DFT results

formula & space group & method & remark & result \\
\hline
W$_2$Mo$_2$S$_7$Se & P3m1 & PBE+D3(BJ) & - & cell volume V 211.5 Å³; number of formula units Z 1 \\
CaCoRhP$_2$ & I$\bar{4}$m2 & DFT-r2SCAN & - & unit cell volume 149.8 Å³; number of atoms in the cell 10 \\
Ag2CoSn & F-43m & PET-OMat-S (machine-learned potential) & - & unit-cell volume (16 atoms) 272.6 Å³ \\
WMoS$_4$ & P$\bar{6}$m2 & PET-OMAD-S+D3(BJ) (machine-learned potential) & - & cell volume V 98.40 Å³; number of formula units Z 1; volume per atom 16.40 Å³ \\
CuSn$_3$As$_5$ & P1 & r2SCAN+rVV10 & - & cell volume V (Z = 8) 1849 Å³ \\
M-YTaO4 & C2/c & r2SCAN+SOC & - & unit cell volume (24 atoms) 294.1 Å³ \\
Ga$_3$Al$_3$N$_5$Sb & P3m1 & DFT-PBE & - & unit cell volume 165.4 Å³; number of atoms in the cell 12 \\
BaYCu$_2$Ga$_2$ & P$\bar{3}$m1 & PET-MAD-S 1.6 (machine-learned potential) & - & volume of the unit cell (6 atoms) 135.5 Å³ \\
CsRb$_3$H$_4$ & Pm$\bar{3}$m & PBE+D3 & - & volume of the unit cell 226.9 Å³; number of formula units Z 1; volume per atom 28.36 Å³ \\
Fe2CoNi & P4/mmm & EAM (force field) & - & cell volume (4 atoms) 45.47 Å³; volume per atom 11.37 Å³ \\
Rb$_2$CaPaTe$_4$ & P2/m & r2SCAN+rVV10 & - & unit cell volume 306.2 Å³; number of formula units Z 1 \\
Fr$_6$H$_2$Br$_3$Cl & Cm & PET-MAD-S 1.6+D3(BJ) (machine-learned potential) & - & volume of the conventional unit cell 986.6 Å³; number of atoms in the cell 24; volume per atom 41.11 Å³ \\
ScPd$_2$In$_2$ & P$\bar{3}$m1 & DFT-PBEsol & - & volume of the unit cell (5 atoms) 97.22 Å³ \\
Rb4OCl & C2/c & r2SCAN+rVV10 & - & unit cell volume 1033 Å³; number of formula units Z 4 \\
Cs2USe4 & I4/mmm & SevenNet-0 (machine-learned potential) & - & unit cell volume 554.7 Å³; number of formula units Z 2; volume per atom 39.62 Å³ \\
SiGe & P63/mmc & CHGNet 0.3.0 (machine-learned potential) & doubtful: it relaxed to a cell whose proportions differ from the given one's by over 8% & cell volume V 70.59 Å³; number of atoms in the cell 4 \\
Sc$_3$NO$_3$ & P2$_1$/m & DFT-PBEsol & - & conventional cell volume 158.0 Å³; number of atoms in the cell 14; volume per atom 11.29 Å³ \\
6H-SiC & P63mc & MEAM (force field) & - & cell volume (12 atoms) 124.2 Å³ \\
LaBiIn$_2$O$_6$ & P$\bar{3}$m1 & MACE-MPA-0+D3(BJ) (machine-learned potential) & - & cell volume 155.9 Å³; number of formula units Z 1 \\
Ca$_5$V$_3$O$_{12}$ & Pnma & DFT-r2SCAN & - & unit cell volume 1123 Å³; number of atoms in the cell 80 \\
SmCu3Al4O12 & Im-3, #204 & r2SCAN+U & - & volume of the conventional unit cell (40 atoms) 363.6 Å³; volume per atom 9.090 Å³ \\
ZrTaSeTe$_3$ & P3m1 & r2SCAN+D3(BJ) & - & volume of the unit cell (6 atoms) 165.2 Å³ \\
YFe$_{10}$Si$_2$ & Immm & DFT-r2SCAN & - & volume of the conventional unit cell 336.4 Å³; number of atoms in the cell 26; volume per atom 12.94 Å³ \\
HoPtSn & P$\bar{6}$2m & DFT-r2SCAN & - & conventional cell volume 192.1 Å³; number of atoms in the cell 9 \\